Task: estimate the r2SCAN+U result for rubidium indium uranium bromide (RbIn2UBr6) (No. 146).
Answer: electron effective mass m* 2.20 mₑ

Q: What does r2SCAN+rVV10 give for cesium rhodium vanadium sulfide (Cs2RhVS4) (No. 70)?
A: The electron effective mass m* is 28.00 mₑ.